Computed values

Compound	Space group	Theory	Result
RhMg₂Sc	I4/mmm	DFT (r2SCAN)	unscreened Drude plasma frequency ħω_p 4.42 eV; lowest principal unscreened plasma frequency 4.34 eV; lowest plasmon energy ħω_pl 11.82 eV; quasi-static Q_LSPR (−ε1/ε2) at 633 nm 0.61; solar absorptance αs (opaque) 35 %; daylight transmittance of a 10 nm film 35 %
Sc4Bi2N	I4/mmm	DFT (r2SCAN)	unscreened Drude plasma frequency ħω_p 2.78 eV; lowest principal unscreened plasma frequency 2.12 eV; lowest plasmon energy ħω_pl 14.84 eV; solar absorptance αs (opaque) 55 %; daylight transmittance of a 10 nm film 48 %; bandwidth of hyperbolic dispersion 0.00 eV
VCo2Rh	P4/mmm	DFT (r2SCAN)	unscreened Drude plasma frequency ħω_p 4.37 eV; lowest principal unscreened plasma frequency 4.14 eV; lowest plasmon energy ħω_pl 10.55 eV; solar absorptance αs (opaque) 34 %; daylight transmittance of a 10 nm film 8 %; bandwidth of hyperbolic dispersion 0.00 eV
SnGa₂InBa	Imm2	DFT (r2SCAN)	unscreened Drude plasma frequency ħω_p 4.49 eV; lowest principal unscreened plasma frequency 1.91 eV; lowest plasmon energy ħω_pl 11.39 eV; solar absorptance αs (opaque) 38 %; daylight transmittance of a 10 nm film 15 %; bandwidth of hyperbolic dispersion 0.00 eV
Ta₂Eu₃N₆	I4/mmm	DFT (r2SCAN)	unscreened Drude plasma frequency ħω_p 1.37 eV; lowest principal unscreened plasma frequency 0.57 eV; lowest plasmon energy ħω_pl 13.66 eV; solar absorptance αs (opaque) 73 %; daylight transmittance of a 10 nm film 57 %; bandwidth of hyperbolic dispersion 0.00 eV
La₃SiTe₂	Immm	r²SCAN+rVV10	unscreened Drude plasma frequency ħω_p 3.31 eV; lowest principal unscreened plasma frequency 3.21 eV; lowest plasmon energy ħω_pl 0.90 eV; width Δ(ħω) of the transparency band above the plasmon 0.01 eV; solar absorptance αs (opaque) 65 %; daylight transmittance of a 10 nm film 48 %
PtCoMo₂	Pmmm	DFT (r2SCAN)	unscreened Drude plasma frequency ħω_p 4.76 eV; lowest principal unscreened plasma frequency 3.65 eV; lowest plasmon energy ħω_pl 13.74 eV; quasi-static Q_LSPR (−ε1/ε2) at 633 nm 0.09; solar absorptance αs (opaque) 33 %; daylight transmittance of a 10 nm film 11 %
Al₈ZrSc₃	P3m1	DFT (r2SCAN)	unscreened Drude plasma frequency ħω_p 3.01 eV; lowest principal unscreened plasma frequency 2.64 eV; lowest plasmon energy ħω_pl 15.39 eV; solar absorptance αs (opaque) 41 %; daylight transmittance of a 10 nm film 18 %; bandwidth of hyperbolic dispersion 0.00 eV